compound	space group	method	magnetic moment [μ_B/atom]
AcMn₂H₆	P6/mmm	r2SCAN	0.00
IrCo	Pnma	PBEsol	0.64